{"formula": "TaIrPd2", "sg": "Amm2", "xc": "r²SCAN", "shortest Ta–Ir distance [angstrom]": 2.74, "shortest Ta–Pd distance [angstrom]": 2.74, "shortest Ir–Pd distance [angstrom]": 2.75, "first-neighbor distance r(Pd–Pd) [angstrom]": 2.75}
{"formula": "Sc6Cu2Ag", "sg": "Immm", "xc": "r²SCAN", "first-neighbor distance r(Cu–Cu) [angstrom]": 2.36, "shortest Sc–Cu distance [angstrom]": 2.61, "shortest Sc–Ag distance [angstrom]": 2.86}